Simulation summary

| crystal | space group | case | method | remark | result |
|---|---|---|---|---|---|
| tetragonal ordered Mg₀.₅Cd₂.₅Pt₂Au | #139 | - | MS0 | - | density of states within about 0.4 eV of the Fermi level 0.272 states/eV per atom; energy of mixing from Mg3Pt2Au and Cd3Pt2Au in the P4/mmm structure -10.91 meV/atom |
| cubic Ge₃TaC | #221 | - | r²SCAN+SOC | - | density of states within about 0.4 eV of the Fermi level 0.693 states/eV per atom |
| trigonal V₂Pt₃S₆Se₄ | #156 | - | r²SCAN+D3(BJ) | - | density of states within about 0.4 eV of the Fermi level 0.360 states/eV per atom; spin polarisation near the Fermi level 70.00 %; largest spin moment on one atom 1.454 μB |
| GdCo2Si2 | I4/mmm | neutral Co-on-Gd antisite, 40-atom cell | PBEsol | - | density of states within about 0.4 eV of the Fermi level 0.618 states/eV per atom; spin polarisation near the Fermi level 4.70 %; net spin moment of the cell 7.223 μB; largest spin moment on one atom 7.024 μB |
| orthorhombic V₃Cr₂W₇ intermetallic | #71 | +2.4% biaxial strain in the (100) plane | LDA | - | density of states within about 0.4 eV of the Fermi level 0.558 states/eV per atom |
| orthorhombic AgCu₄Al₃ intermetallic | #51 | neutral Al-on-Ag antisite defect, 32-atom cell | r2SCAN | - | density of states within about 0.4 eV of the Fermi level 0.201 states/eV per atom |
| trigonal ordered MoS₀.₂Se₀.₈Te | #156 | - | HSE06 | doubtful: the average over energy may be far from the value at the Fermi level itself, and can even change the other way | density of states within about 0.4 eV of the Fermi level 0.351 states/eV per atom |
| trigonal ordered Si₀.₅Ge₀.₁₂₅Sn₀.₃₇₅ | #156 | neutral Ge-on-Si antisite defect (site 3 of 4), 32-atom cell | revTPSS | - | density of states within about 0.4 eV of the Fermi level 0.054 states/eV per atom |